Simulation summary

Ta2Co3Si (P6_3/mmc), (10-10) surface by r²SCAN -> γ_surf 2.8 J m⁻²
OsSn (P2_13), (211) surface by r²SCAN (remark: may be polar) -> γ_surf 1.2 J m⁻²
Ti6WIr5 (Cmmm), (010) surface, 6.4 Å film by PBEsol -> γ_surf 2.3 J m⁻²
TiCo3Ga2 (P-3m1), (0001) surface by r²SCAN -> γ_surf 1.8 J m⁻²
Ca7Zr8Sn(BO3)16 (R-3), (10-14) surface by r²SCAN -> γ_surf 0.9 J m⁻²
YNi3Si2 (P6/mmm), (20-21) surface by r²SCAN -> γ_surf 1.7 J m⁻²
AgPbSeF (P4/nmm), (100) surface, 8.2 Å film by PBEsol -> γ_surf 0.4 J m⁻²
NbCuSi (P4/nmm), (112) surface by r²SCAN -> γ_surf 2.3 J m⁻²
Ba4P2S (Cc), (10-1) surface by r2SCAN+rVV10 (remark: perhaps lowered by a distortion) -> γ_surf 0.7 J m⁻²
WAlSi (Fdd2), (010) surface by r²SCAN -> γ_surf 2.2 J m⁻²
CdBeO2 (I-42d), (102) surface by r²SCAN -> γ_surf 1.1 J m⁻²
Sc4Mg3Cu (Im-3m), (100) surface by r²SCAN -> γ_surf 1.2 J m⁻²